With r2SCAN, we obtain for GdLu₃S₆ (space group No. 11) a C44 of 41.8 GPa, a C55 of 41.5 GPa, a C66 of 26.8 GPa, a C15 of 2.0 GPa, a C25 of -0.9 GPa and a C35 of -8.5 GPa.
With r2SCAN, we obtain for GaGeP (space group No. 156) ([0001]–[112̄0] shear strain: +4.5%) a computed energy band gap of 0.88 eV.
Calculations on AgBi₂CuO₂Se₂ (space group No. 115) with HSE06+SOC yield a S_undoped(600 K) of -319 μV/K and a S_undoped(900 K) of -248 μV/K.
Calculations on ScFe4Ge6 (space group Fmm2) with r2SCAN yield a magnetic moment of 0.00 μB per atom.
With r2SCAN+SOC, we obtain for Na2MgMn2O6 (space group C2/m) a MAE/V of 0.11 MJ/m³, a magnetic anisotropy ΔE of 0.041 meV per magnetic atom and a spin-only saturation magnetization μ₀M_s of 0.59 T.
With r2SCAN+rVV10, we obtain for Ca₅As₄ (space group No. 64) (300 K) a third- to second-order force ratio F_3/F_2 in percent at classical thermal displacements of 19, a 4ph percentage of the scattering rate of heat-carrying modes of 5 and a coherences' conductivity κ_C as a percentage of total lattice thermal conductivity of 15.
With r2SCAN, we obtain for MnPt₅As (space group No. 123) an unsigned quadrupole coupling constant (QCC) of As of 22.1 MHz and a frequency of the uppermost As NQR line of 11.0 MHz.
With r2SCAN+rVV10, we obtain for Sn₄Se₅S (space group No. 12) a C11 of 88.2 GPa, a C12 of 25.3 GPa, a C13 of 19.2 GPa, a C22 of 91.8 GPa, a C23 of 33.0 GPa and a C33 of 39.6 GPa.
With HSE06+SOC, we obtain for the AlN–Ga₀.₉₃₇₅In₀.₀₆₂₅N heterointerface, coherently strained to (0001)-oriented GaN a conduction band offset E_c(second layer) − E_c(first layer) of -1.54 eV, a computed E_g(first layer) of 5.08 eV and a computed E_g(second layer) of 2.96 eV.
With r2SCAN+U, we obtain for BaMn₂FeSi₂O₉ (space group No. 5) a main component V_zz of the EFG tensor at Ba of -9.30 ×10²¹ V/m², an EFG asymmetry (Ba) of 0.32, an unsigned quadrupole coupling constant (QCC) of Ba of 53.1 MHz, a frequency of the uppermost Ba NQR line of 27.0 MHz, a main component V_zz of the EFG tensor at Fe of -1.40 ×10²¹ V/m² and an EFG asymmetry (Fe) of 0.43.
With r2SCAN, we obtain for KSc(SO₄)₂ (space group No. 164) an average electronic dielectric constant of 2.54.
With r2SCAN, we obtain for YGaTeO₆ (space group No. 163) a strongest IR peak position of 504 cm⁻¹, an infrared intensity I_IR of the strongest IR-active phonon of 1728 km/mol, a combined IR intensity of all vibrational modes of 6667 km/mol and a maximum polar-mode LO frequency ω_LO of 752 cm⁻¹.
Calculations on Ba122 (space group No. 139) with HSE06 yield a computed direct gap E_g^dir of 0.58 eV.
Calculations on MgZn2S2Se (space group Imm2) with r2SCAN yield a V/N of 21.6 A^3/atom.
With r2SCAN+rVV10, we obtain for Cs2NiSb2 (space group Cmcm) a main component V_zz of the EFG tensor at Ni of -4.71 ×10²¹ V/m², an EFG asymmetry (Ni) of 0.84, an unsigned quadrupole coupling constant (QCC) of Ni of 18.5 MHz, a frequency of the uppermost Ni NQR line of 10.3 MHz, a main component V_zz of the EFG tensor at Sb of 27.5 ×10²¹ V/m² and an EFG asymmetry (Sb) of 0.08.
With r2SCAN+rVV10, we obtain for the (001) surface of ammonium tetrafluoroaluminate (space group No. 135) (outermost layer a half layer of H, subsurface a half layer of N, a half layer of H and F, from the bulk band edges) a surface ionization energy of 6.41 eV.